DFT results

formula & space group & theory & result \\
\hline
Pd7Au4Cd & P-1 & r2SCAN & conventional cell volume (Z = 1) 192.8 Å³ \\
Sr$_3$HfO$_5$ & P4/mbm & r2SCAN+rVV10 & conventional cell volume (Z = 2) 282.1 Å³ \\
LuPtNiSi$_2$ & I4mm & MACE-MPA-0 (machine-learned potential) & conventional cell volume 158.5 Å³; number of formula units Z 2 \\
KNaV2O6 & C2/c & PBE & conventional cell volume 632.0 Å³; number of formula units Z 4 \\
VO$_2$ & P$\bar{1}$ & HSE06 & conventional cell volume (Z = 4) 136.4 Å³ \\
6H-ZnS & - & HSE06 & conventional cell volume (12 atoms) 239.1 Å³ \\
Hf3ZrS8 & P-3m1 & r2SCAN+rVV10 & conventional cell volume (12 atoms) 270.0 Å³ \\
GaBP2 & P-4m2 & SevenNet-0 (machine-learned potential) & conventional cell volume (4 atoms) 62.69 Å³ \\